First-principles data

| Formula | Symmetry | Theory | Result |
|---|---|---|---|
| SrPbHfZrO$_{6}$ | R3m, rhombohedral | SevenNet-0 (machine-learned potential) | unit cell volume (hexagonal axes) 442.2 Å³; number of atoms in the cell 30; volume per atom 14.74 Å³ |
| Cd(NO3)Br | Pna21 | r2SCAN+rVV10 | unit cell volume 402.2 Å³; number of formula units Z 4; volume per atom 16.76 Å³ |
| MgAl$_{2}$O$_{4}$ (magnesium aluminium oxide) | R$\bar{3}$m, rhombohedral | r2SCAN | unit cell volume (hexagonal axes, 21 atoms) 217.6 Å³ |
| SnSiGe$_{2}$ | Cm, monoclinic | PET-OMat-S+D3(BJ) (machine-learned potential) | unit cell volume (24 atoms) 594.7 Å³; volume per atom 24.78 Å³ |
| rutile TaO2 | P42/mnm | SevenNet-0 (machine-learned potential) | unit cell volume (Z = 2) 71.85 Å³ |
| HfSCl | Pmmn, orthorhombic | HSE06+D3 | unit cell volume 124.6 Å³; number of formula units Z 2; volume per atom 20.77 Å³ |
| TlBi$_{15}$O$_{8}$F$_{32}$ | P1, triclinic | r2SCAN+rVV10 | unit cell volume 762.2 Å³; number of formula units Z 1 |
| CsDySb$_{2}$Te$_{5}$ | Pnma, orthorhombic | r2SCAN+rVV10 | unit cell volume (Z = 4) 1330 Å³ |
| Rb$_{2}$Li$_{2}$SiO$_{4}$ | P$\bar{1}$, triclinic | SevenNet-0+D3(BJ) (machine-learned potential) | unit cell volume (18 atoms) 256.6 Å³ |
| PbCdSSe | P4/mmm, tetragonal | PET-OMat-S (machine-learned potential) | unit cell volume 102.4 Å³; number of formula units Z 1; volume per atom 25.61 Å³ |
| tantalum zinc carbide (Ta$_{4}$ZnC$_{3}$) | P6$_{3}$/mmc, hexagonal | r2SCAN | unit cell volume 202.6 Å³; number of formula units Z 2 |
| tantalum niobium nitride (TaNbN$_{2}$) | Imm2, orthorhombic | PBEsol | unit cell volume 85.05 Å³; number of formula units Z 2 |
| PtSeTe | P3m1 | PBE | unit cell volume (Z = 1) 70.00 Å³; volume per atom 23.33 Å³ |
| InBr$_{2}$I | P6$_{3}$/mmc, hexagonal | r2SCAN | unit cell volume (Z = 2) 382.5 Å³; volume per atom 47.81 Å³ |
| ilmenite-type zinc tin trioxide | - | SevenNet-l3i5 (machine-learned potential) | unit cell volume (hexagonal axes, 30 atoms) 357.9 Å³; volume per atom 11.93 Å³ |
| lithium yttrium sulfide (Li$_{5}$YS$_{4}$) | Immm, orthorhombic | r2SCAN | unit cell volume (20 atoms) 369.6 Å³; volume per atom 18.48 Å³ |